DFT results

BiAuCa2 in Fm-3m was studied in r2SCAN+rVV10, where its vib. entropy (50 K) equals 48.4 J/(mol K), its vib. entropy (100 K) equals 96.0 J/(mol K), its vib. entropy (200 K) equals 157.6 J/(mol K), its vib. entropy (298 K) equals 196.0 J/(mol K), its vib. entropy (600 K) equals 264.8 J/(mol K) and its vib. entropy (1000 K) equals 315.6 J/(mol K).
Within PET-OMAD-S (machine-learned potential), SiC in I2_12_12_1 is found to have a softest optical mode frequency at q = 0 (negative if unstable) of 256.2 cm^-1, an orientation-averaged linear thermal expansion coefficient αL(300 K) of 1.122 ×10⁻⁶ K⁻¹, a Grüneisen parameter at room temperature of 0.252, a Cp (300 K) of 30.96 J/(mol K) and a S(298.15 K) of 23.10 J/(mol K). In experiments on SiC (phase not stated), the Grüneisen parameter is 0.76 (high-temperature value, thermal expansion) and the heat capacity is 26.86 J/(mol K) (298 K). In experiments on SiC (α, P63mc), the linear thermal expansion coefficient is 4 10⁻⁶/K (polycrystal, 298 to 673 K) and the standard entropy is 16.6 J/(mol K) (298 K).
Within r2SCAN, TaW2Mo in Pmmm is found to have a hull distance of 13 meV per atom, an E_coh of 7.49 eV atom⁻¹, a DOS at EF of 0.37 per eV per atom, a band value of the electronic specific heat coefficient of 3.52 mJ/(mol K²), a ρ_calc of 16.47 g/cc and an E_form (SOC) of -0.112 eV atom⁻¹.
C6H12N2S2 in P2_1/c was studied in r2SCAN+rVV10, where its vib. entropy (50 K) equals 24 J/(mol K), its vib. entropy (100 K) equals 66 J/(mol K), its vib. entropy (200 K) equals 136 J/(mol K), its vib. entropy (298 K) equals 196 J/(mol K), its vib. entropy (600 K) equals 367 J/(mol K) and its vib. entropy (1000 K) equals 554 J/(mol K).
Within r2SCAN, CaBa2Te3 in P-3m1 is found to have a S(298.15 K) of 282.90 J/(mol K).
ReAg6Br12 in R-3 was studied in r2SCAN+rVV10, where its hull distance equals 25 meV per atom, its E_coh equals 2.73 eV atom⁻¹, its DOS at EF equals 0.37 per eV per atom, its band value of the electronic specific heat coefficient equals 16.7 mJ/(mol K²), its ρ_calc equals 5.88 g/cc and its E_form (SOC) equals -0.371 eV atom⁻¹.
PtRh3Sr2 in R-3m (at a pressure of 2.5 GPa) was studied in PBEsol+DMFT, where its Sommerfeld coefficient γ equals 14.400 mJ/(mol K²).
Cu3Mg2Ca2 in C2/m was studied in r2SCAN, where its hull distance equals 72 meV per atom, its E_coh equals 2.80 eV atom⁻¹, its DOS at EF equals 0.48 per eV per atom, its band value of the electronic specific heat coefficient equals 7.84 mJ/(mol K²) and its ρ_calc equals 3.47 g/cc.
RbPu2F8 in C2/m was studied in r2SCAN+U, where its hull distance equals 0.0 meV per atom, its DOS at EF equals 0.75 per eV per atom, its band value of the electronic specific heat coefficient equals 19.6 mJ/(mol K²), its ρ_calc equals 6.99 g/cc and its DOS at EF with SOC equals 0.76 per eV per atom.
LiCs3F4 in C2/m was studied in r2SCAN, where its constant-volume heat capacity at 50 K equals 81.6 J/(mol K), its constant-volume heat capacity at 100 K equals 132.0 J/(mol K), its constant-volume heat capacity at 200 K equals 170.4 J/(mol K), its constant-volume heat capacity at 298 K equals 184.0 J/(mol K), its constant-volume heat capacity at 600 K equals 195.2 J/(mol K) and its constant-volume heat capacity at 1000 K equals 197.6 J/(mol K).
Within PBEsol+DMFT, In2Pd2Co2TiHf in P4/nmm ((2,2) superlattice) is found to have a Sommerfeld coefficient γ of 35.872 mJ/(mol K²).
Within r2SCAN, quasi-harmonic to first order, at constant pressure, with the electrons' part, if any, CaAl4As4 in P-3m1 is found to have a Cp(300 K) from r2SCAN of 203.4 J/(mol K).